PBEsol+D3(BJ) gives SrGa2P2 in P6_3/mmc, No. 194 a unit cell volume of 214.2 Å³ and a number of atoms in the cell of 10.
BLYP predicts that LiGaS2 in Pna2_1, No. 33 has a unit cell volume of 343.7 Å³ and a number of atoms in the cell of 16.
rSCAN predicts that Ba in Im-3m, No. 229 has a unit cell volume (2 atoms) of 132.9 Å³.
r2SCAN meta-GGA gives LiPd2F5 in P2_1/m, No. 11 a unit cell volume of 230.9 Å³, a number of atoms in the cell of 16 and a volume per atom of 14.43 Å³.
r2SCAN meta-GGA predicts that BaAu2Ge2 in I4/mmm, No. 139 has a unit cell volume of 228.7 Å³, a number of atoms in the cell of 10 and a volume per atom of 22.87 Å³.
GGA-PBEsol gives Sr4PBiS in I4mm, No. 107 a unit cell volume of 479.7 Å³ and a number of formula units Z of 2.
DFT-LDA predicts that CoPdZn2N in P4/mmm, No. 123 has a unit cell volume (5 atoms) of 58.01 Å³ and a volume per atom of 11.60 Å³.
r2SCAN meta-GGA predicts that Ni2GaGe3 in R3m, No. 160 has a unit cell volume (hexagonal axes) of 270.4 Å³ and a number of formula units Z of 3.
PET-OMAD-S (machine-learned potential) predicts that Sr2ZrTiO6 in I4/m, No. 87 has a unit cell volume of 254.0 Å³, a number of atoms in the cell of 20 and a volume per atom of 12.70 Å³.
GGA-PBE gives TaOs2B in Cmcm, No. 63 a unit cell volume of 207.5 Å³ and a number of formula units Z of 4.
HSE06 hybrid DFT gives Ba2SrMgAg2 in I4/mmm, No. 139 a unit cell volume of 863.6 Å³, a number of atoms in the cell of 24 and a volume per atom of 35.98 Å³.
r2SCAN+D4 gives InGa4AlAs6 in R3 a unit cell volume (hexagonal axes) of 841.7 Å³ and a number of atoms in the cell of 36.
r2SCAN meta-GGA predicts that Ca4O3 in P4/mmm, No. 123 has a unit cell volume (Z = 1) of 116.1 Å³ and a volume per atom of 16.58 Å³.
r2SCAN+rVV10 gives Ag2InGaTe4 in I-4, No. 82 a unit cell volume of 508.5 Å³ and a number of formula units Z of 2.
PET-OMAD-S (machine-learned potential) gives Y3ScO6 in R3, No. 146 a unit cell volume (hexagonal axes) of 405.1 Å³ and a number of atoms in the cell of 30.
HSE06 hybrid DFT gives CdNb2O6 in P-3, No. 147 a unit cell volume (Z = 1) of 115.2 Å³.
r2SCAN meta-GGA gives Zr3N4 in R-3m, No. 166 a unit cell volume (hexagonal axes) of 259.1 Å³ and a number of formula units Z of 3.
r2SCAN+U+rVV10 gives Cs2VI5Cl in Cm a unit cell volume of 702.5 Å³ and a number of formula units Z of 2.
MACE-MPA-0 (machine-learned potential) gives LaMn2Si2N in Cmmm, No. 65 a unit cell volume of 171.8 Å³ and a number of formula units Z of 2.
r2SCAN meta-GGA gives La3NdO6 in Ia-3 a unit cell volume (Z = 8) of 1451 Å³.
r2SCANh gives NaDyCu6O8 in Pm-3, No. 200 a unit cell volume (Z = 1) of 168.0 Å³.
PET-MAD-S 1.6 (machine-learned potential) gives NbZrN2 in P-6m2, No. 187 a unit cell volume of 45.23 Å³, a number of atoms in the cell of 4 and a volume per atom of 11.31 Å³.
r2SCAN meta-GGA gives cubic perovskite RbSnI3 a unit cell volume of 238.5 Å³ and a number of atoms in the cell of 5.
GGA-PBEsol gives Co5Os in R32 a unit cell volume (hexagonal axes) of 193.5 Å³, a number of atoms in the cell of 18 and a volume per atom of 10.75 Å³.